1. Cr3CsTe3 [P63/m]: GGA-PBE volume per atom 28.1 Å³ per atom